Calculated properties

| crystal | symmetry | functional | result |
|---|---|---|---|
| MoPd₁₄Cu intermetallic | P4/mmm | r2SCAN | mean atoms-in-molecules (AIM) basin volume for Mo 13.0 Å3; mean atoms-in-molecules (AIM) basin volume for Pd 15.1 Å3; mean atoms-in-molecules (AIM) basin volume for Cu 11.2 Å3 |
| Hf₃Ge (hafnium germanide) | P4₂/n | r2SCAN | mean atoms-in-molecules (AIM) basin volume for Hf 19.0 Å3; mean atoms-in-molecules (AIM) basin volume for Ge 24.0 Å3 |
| Rb2Np3O8(TeO3)2 | P-1 | r2SCAN+U | mean atoms-in-molecules (AIM) basin volume for Rb 26.5 Å3; mean atoms-in-molecules (AIM) basin volume for Np 14.3 Å3; mean atoms-in-molecules (AIM) basin volume for Te 22.5 Å3; mean atoms-in-molecules (AIM) basin volume for O 16.3 Å3 |
| ZrCoZn2 | Cmcm | r2SCAN | mean atoms-in-molecules (AIM) basin volume for Zr 15.0 Å3; mean atoms-in-molecules (AIM) basin volume for Co 15.2 Å3; mean atoms-in-molecules (AIM) basin volume for Zn 15.1 Å3 |